DFT results

[HSE06] amorphous Zr2Al2O7, interstitial C, mean over sites (remark: this method missed its lab check; a learned potential made the glass): vertical transition level (+3 → +4) relative to the valence band maximum = 0.76 eV, vertical trap depth below the conduction band edge for q = +3 → +4 = 4.47 eV, vertical transition level (+1 → +2) relative to the valence band maximum = 1.76 eV, vertical trap depth below the conduction band edge for q = +1 → +2 = 3.51 eV, vertical transition level (+1 → 0) relative to the valence band maximum = 4.73 eV, vertical trap depth below the conduction band edge for q = +1 → 0 = 0.54 eV
[r2SCAN+rVV10] F1 H3 O4 S1 (space group No. 62): distance to the convex hull = 0.0 meV per atom, cohesive energy Ec = 3.84 eV per atom, ρ_calc = 2.23 g/cm³
[r²SCAN] Li1 Pb1 Pd1 (space group No. 194): CIELAB lightness = 83, color coordinate a* = 8, colour coordinate b* = 7, chroma C* = 10
[r²SCAN] ZrNiBC (space group P4/nmm): electron–phonon coupling constant λ = 0.58, partial λ of the lowest three phonon branches relative to λ_tot = 21 %, superconducting transition temperature = 4.6 K, anisotropic superconducting transition temperature = 6.3 K, critical temperature Tc estimated with McMillan's equation = 5.3 K, Tc^AD = 5.4 K
[r²SCAN] Pd1 Y2 (space group No. 62): bulk modulus = 64 GPa
[r2SCAN+U] Br5 Cl1 Cs2 Pu1 (space group No. 8): 5p-projected electron count per Cs site in the occupied bands = 6.0, DOS-weighted average of E − E_VBM over occupied Cs 5p states = -6.63 eV, 6d-projected electron count per Pu site in the occupied bands = 2.3, 5f-projected electron count per Pu site in the occupied bands = 4.9, DOS-weighted average of E − E_VBM over occupied Pu 5f states = -1.62 eV, 4p-projected electron count per Br site in the occupied bands = 5.4
[r2SCAN+rVV10] orthorhombic Cu₃Ge(001)/fcc Cu(100) junction, lattice match 2: work of separation (WoS) = 2.90 J m⁻², minimum interfacial distance = 2.41 Å, contact potential Vc = 0.0901 eV
[r²SCAN] half-Heusler MgCuBi: electron-phonon resistivity at 300 K = 18.0 micro-ohm cm